Simulation summary

r2SCAN+U, Reuss's bound at 300 K run on Ni5O15Sr6 in R32, No. 155 finished: r2SCAN+U Reuss bulk modulus BR at 300 K = 108.6 GPa